Computed values

Within r2SCAN, Mn₂RuSe₄ (C2/m) is found to have a net magnetic moment of 8.01 μB per formula unit.
La₃S₄ (I4̄3d) was studied in PBE, where its total spin moment per formula unit equals 0.00 μB.
Within r²SCAN+rVV10, Nb₂Te₅ (Pnma) is found to have a magnetic moment of 0.00 μB/formula unit.
Li₃V₂Sb₄ (P6₃/mmc) was studied in r2SCAN, where its net magnetisation equals 0.00 μB per formula unit.